Simulation summary

* Hf₃P₂S₂ [Cmmm]: PBEsol conventional cell volume (14 atoms) 266.0 Å³
* La₄C [P3m1]: r²SCAN cell volume 158.7 Å³, number of atoms in the cell 5
* ScAg₃Zn₂ [P6₃/mmc]: r2SCAN+D3(BJ)-ATM cell volume V (Z = 2) 203.8 Å³
* Na₄In₂H [Cmmm]: r2SCAN+rVV10 unit-cell volume (14 atoms) 328.6 Å³, volume per atom 23.47 Å³
* NdNiGe [I4₁md]: PBEsol cell volume V (12 atoms) 234.7 Å³, volume per atom 19.56 Å³
* Pt₃Sn₄ [C2/m]: PET-OMat-S (machine-learned potential) unit-cell volume (Z = 2) 300.7 Å³, volume per atom 21.48 Å³
* Y3Ga5O12 [Ia-3d]: HSE06 cell volume V 1850 Å³, number of atoms in the cell 160
* Na3Mn2Sb3O12 [P1]: r2SCAN+U volume of the conventional unit cell 242.0 Å³, number of formula units Z 1
* theta-copper dialuminide [I4/mcm]: optB86b-vdW unit cell volume (12 atoms) 176.9 Å³
* K₄NiPtSe₄ [Cm]: PBEsol unit cell volume (20 atoms) 532.2 Å³
* Ca3MnBr8 [R-3m]: r2SCAN+U+rVV10 cell volume (hexagonal axes, 36 atoms) 1113 Å³
* C₁₀H₂Cl₂O₂S₂ [C2/c]: SevenNet-0+D3(BJ) (machine-learned potential) (remark: doubtful: it relaxed to a cell whose proportions differ from the given one's by over 8%) unit cell volume 2036 Å³, number of atoms in the cell 144, volume per atom 14.14 Å³
* Al₂GaP₂As [Imm2]: WC conventional cell volume (Z = 2) 257.4 Å³
* TiCl₂ (titanium(II) chloride) [R3m]: rVV10 unit cell volume (hexagonal axes, Z = 3) 175.8 Å³
* MoSTe [P63mc]: PBE+D3(BJ) unit cell volume (Z = 2) 121.6 Å³
* MgFeF₆ [C2/c]: r2SCAN+U unit-cell volume 365.4 Å³, number of formula units Z 4, volume per atom 11.42 Å³
* Ca5Ag4Zn [P4/mmm]: r2SCAN+rVV10 volume of the unit cell (10 atoms) 244.1 Å³, volume per atom 24.41 Å³
* Ti₄Cr₄CN₃ [I4mm]: PBEsol conventional cell volume 245.8 Å³, number of atoms in the cell 24, volume per atom 10.24 Å³
* Ag₂HgSnS₂Te₂ [Fmm2]: PBEsol unit cell volume 900.1 Å³, number of formula units Z 4
* CuFeRh₂F₁₂ [P-1]: PBE cell volume 206.2 Å³, number of formula units Z 1
* Rh₆NiCu [C2/m]: PBEsol unit cell volume (16 atoms) 206.9 Å³
* Si2ON2 [C2/c]: r²SCAN conventional cell volume 160.4 Å³, number of formula units Z 4
* alpha-AlF3 [R-3c]: r²SCAN unit cell volume (hexagonal axes) 257.8 Å³, number of atoms in the cell 24
* SrCa₂InO [P4/mmm]: r2SCAN+rVV10 unit cell volume (5 atoms) 122.0 Å³